cubic MgCd₃Te₄ (P4̄3m) by r2SCAN+rVV10 => pressure derivative of the highest mode frequency 10.2 cm-1/GPa, γ_i of the highest-frequency mode 1.70, minimum of −∂ln ω_i/∂ln V over modes with ω_i ≥ 50 cm-1 1.3, bulk modulus (K) 42 GPa
orthorhombic Pd₂In (Pnma) by r2SCAN meta-GGA => pressure derivative of the highest mode frequency 3.2 cm-1/GPa, γ_i of the highest-frequency mode 2.40, minimum of −∂ln ω_i/∂ln V over modes with ω_i ≥ 50 cm-1 1.4, bulk modulus (K) 146 GPa
orthorhombic Y₂VO₅ (P2₁2₁2₁) by r2SCAN+U => pressure derivative of the highest mode frequency 1.8 cm-1/GPa, γ_i of the highest-frequency mode 0.35, minimum of −∂ln ω_i/∂ln V over modes with ω_i ≥ 50 cm-1 -1.4, bulk modulus (K) 155 GPa
orthorhombic CaNb₃O₆ (Immm) by r2SCAN meta-GGA => pressure derivative of the highest mode frequency 4.6 cm-1/GPa, γ_i of the highest-frequency mode 1.26, minimum of −∂ln ω_i/∂ln V over modes with ω_i ≥ 50 cm-1 0.4, bulk modulus (K) 182 GPa
Ag2MgSiS4 (I-42m) by r2SCAN meta-GGA => pressure derivative of the highest mode frequency 7.4 cm-1/GPa, γ_i of the highest-frequency mode 0.94, minimum of −∂ln ω_i/∂ln V over modes with ω_i ≥ 50 cm-1 -1.3, bulk modulus (K) 64 GPa
hexagonal YAuIn (P6̄2m) by r2SCAN meta-GGA => pressure derivative of the highest mode frequency 3.4 cm-1/GPa, γ_i of the highest-frequency mode 1.85, minimum of −∂ln ω_i/∂ln V over modes with ω_i ≥ 50 cm-1 1.85, bulk modulus (K) 93 GPa
double perovskite Sr₂DySbO₆ by r2SCAN meta-GGA => pressure derivative of the highest mode frequency 6.5 cm-1/GPa, γ_i of the highest-frequency mode 1.28, minimum of −∂ln ω_i/∂ln V over modes with ω_i ≥ 50 cm-1 0.4, bulk modulus (K) 148 GPa
trigonal EuZn₂As₂ (P3̄m1) by r2SCAN meta-GGA => pressure derivative of the highest mode frequency 5.5 cm-1/GPa, γ_i of the highest-frequency mode 1.76, minimum of −∂ln ω_i/∂ln V over modes with ω_i ≥ 50 cm-1 0.9, bulk modulus (K) 63 GPa
orthorhombic Mn₂CoSb (Imm2) by r2SCAN meta-GGA => pressure derivative of the highest mode frequency 7.1 cm-1/GPa, γ_i of the highest-frequency mode 1.98, bulk modulus (K) 67 GPa